Calculated properties

- OsRb2Cs3O6 (space group No. 12): DFT (r2SCAN) nearest-neighbour bond length d(Os–O) 1.90 angstrom, nearest-neighbour bond length d(Cs–O) 2.84 angstrom, nearest-neighbour bond length d(Rb–O) 2.85 angstrom
- Ti4Rh5Ga (space group P4/mmm): DFT (r2SCAN) resistivity–mean free path product along the worst axis 106 ×10⁻¹⁶ Ω m²
- NiSi2P3 (space group Imm2): DFT (r2SCAN) C11 196 GPa, C12 48.2 GPa, C13 84.8 GPa, C22 222 GPa, C23 85.9 GPa, C33 185 GPa
- Ga4Cu3Ca2 (space group No. 69): DFT (r2SCAN) interband ε2 at 3 eV 8.8, interband ε2 at 5 eV 5.7
- RbKHgSe (space group F-43m): r2SCAN+rVV10 ΔE_hull 63 meV per atom, cohesive energy 2.21 eV atom⁻¹, ρ_calc 5.21 g/cc, formation energy per atom including spin-orbit coupling -0.900 eV atom⁻¹
- Cs2KMn2Cl7 (space group I4/mmm): hybrid DFT (HSE06) size of the largest magnetic moment inside any manganese atomic sphere 4.46 Bohr magnetons
- cubic FeNi3(110)/monoclinic Cu2SiS3(010) interface: r2SCAN+rVV10 with HSE06 band edges (remark: this method failed a lab check: a barrier's change between two metals on one substrate) electron Schottky barrier 1.59 eV, hole Schottky barrier 0.92 eV
- C28H40O2 (space group No. 2): r2SCAN+rVV10 nearest-neighbour bond length d(C–H) 1.08 angstrom, nearest-neighbour bond length d(C–O) 1.23 angstrom, distance between nearest carbon atoms 1.36 angstrom
- Ag2GeSiTe4 (space group No. 42): r2SCAN+rVV10 shear modulus 14.4 GPa, E-modulus 38.6 GPa, Poisson coefficient 0.34, ρ_calc 5.74 g/cc, B 37.1 GPa, Ranganathan–Ostoja-Starzewski anisotropy index 1.5
- P42/mnm NiF2(100) on F-43m BN(110): r2SCAN+rVV10 with HSE06 band edges valence band lineup (film measured from the substrate) -1.68 eV, conduction band lineup (film measured from the substrate) -1.48 eV
- Sc2Rh4GaAl (space group P4/mmm): DFT (r2SCAN) shear modulus 92.6 GPa, E-modulus 237 GPa, Poisson coefficient 0.28, ρ_calc 8.40 g/cc, B 180 GPa, Ranganathan–Ostoja-Starzewski anisotropy index 0.00
- Ag3PF6Br2 (space group No. 12): DFT (r2SCAN) density of states effective mass for electrons 0.48 m_0, conduction-band effective DOS at room temperature 8.3e+18 per cm³, gap to the next-higher conduction band 2.38 eV, mh 1.1 m_0, mdh* 1.6 m_0, 300 K effective density of valence-band states NV 5e+19 per cm³